DFT results

Q: What does r2SCAN give for ordered Au3Ga0.5Al0.5 (I4/mmm)?
A: The unit cell volume (16 atoms) is 276.3 Å³ and the volume per atom is 17.27 Å³.

Q: What does LDA give for eulytine (Bi4Si3O12)?
A: The cell volume (Z = 4) is 1058 Å³.

Task: estimate the r²SCAN+U result for Sr2CoO4 (Cmce).
Answer: unit cell volume (Z = 4) 367.6 Å³

Q: What does r2SCAN give for Pt4Ir3 (Imm2)?
A: The unit cell volume (14 atoms) is 207.4 Å³ and the volume per atom is 14.81 Å³.

Task: estimate the MACE-MPA-0 (machine-learned potential) result for double perovskite Ba2ScTaO6 (Fm-3m).
Answer: volume of the conventional unit cell (40 atoms) 575.0 Å³ and volume per atom 14.38 Å³

Q: What does AM05 give for LuBr2 (Fm-3m)?
A: The unit cell volume is 316.1 Å³ and the number of formula units Z is 4.

Q: What does PET-OMat-S (machine-learned potential) give for SnCuO2 (P6_3/mmc)?
A: The volume of the conventional unit cell is 107.4 Å³ and the number of atoms in the cell is 8.

Task: estimate the r2SCAN result for Sn2HgCa4 (R-3m).
Answer: volume of the conventional unit cell (hexagonal axes) 658.1 Å³ and number of formula units Z 3